Computed values

When HfMoAl [Amm2, no. 38] is calculated with r2SCAN, the interband contribution to ε_2 at 0.5 eV is 98, the interband contribution to ε_2 at 0.75 eV is 60, the interband contribution to ε_2 at 1 eV is 44, the interband contribution to ε_2 at 1.25 eV is 37, the interband contribution to ε_2 at 1.5 eV is 31 and the interband contribution to ε_2 at 2 eV is 27.
We ran r2SCAN on Zr₃Rh₄Zn [R3̄m, no. 166] and found that its interband contribution to ε_2 at 3 eV is 17 and its interband contribution to ε_2 at 5 eV is 13.
When CrNi₆In [P4/mmm, no. 123] is calculated with r2SCAN, the interband contribution to ε_2 at 3 eV is 12 and the interband contribution to ε_2 at 5 eV is 6.5.
We ran r2SCAN on V₃AuN [Pm3̄m, no. 221] and found that its interband contribution to ε_2 at 3 eV is 16 and its interband contribution to ε_2 at 5 eV is 6.3.
We ran r2SCAN on Fe3Ni2Pd2 [Cmmm] and found that its interband contribution to ε_2 at 3 eV is 15 and its interband contribution to ε_2 at 5 eV is 5.6.
When La4RuZn [F-43m] is calculated with r2SCAN, the interband contribution to ε_2 at 0.5 eV is 117, the interband contribution to ε_2 at 0.75 eV is 71, the interband contribution to ε_2 at 1 eV is 54, the interband contribution to ε_2 at 1.25 eV is 46, the interband contribution to ε_2 at 1.5 eV is 33 and the interband contribution to ε_2 at 2 eV is 23.
We ran r2SCAN on DyAg₂In [Fm3̄m, no. 225] and found that its interband contribution to ε_2 at 3 eV is 11 and its interband contribution to ε_2 at 5 eV is 7.2.
When Cu₃ZrSe₄ [P4̄3m, no. 215] is calculated with r2SCAN, the interband contribution to ε_2 at 3 eV is 3.2 and the interband contribution to ε_2 at 5 eV is 5.9.
When IrAgIn₄ [I4/mcm, no. 140] is calculated with r2SCAN, the interband contribution to ε_2 at 3 eV is 16 and the interband contribution to ε_2 at 5 eV is 5.9.
We ran r2SCAN+rVV10 on Ba₄BiAs₂ [I4̄2d, no. 122] and found that its interband contribution to ε_2 at 3 eV is 6.5 and its interband contribution to ε_2 at 5 eV is 8.7.
We ran r2SCAN on Y₃CuGa₃Si₂ [P6̄2m, no. 189] and found that its interband contribution to ε_2 at 3 eV is 20 and its interband contribution to ε_2 at 5 eV is 7.9.
We ran r2SCAN+rVV10 on BaSb2 [P21/m] and found that its interband contribution to ε_2 at 0.5 eV is 7.4, its interband contribution to ε_2 at 0.75 eV is 6.4, its interband contribution to ε_2 at 1 eV is 6.5, its interband contribution to ε_2 at 1.25 eV is 14, its interband contribution to ε_2 at 1.5 eV is 14 and its interband contribution to ε_2 at 2 eV is 13.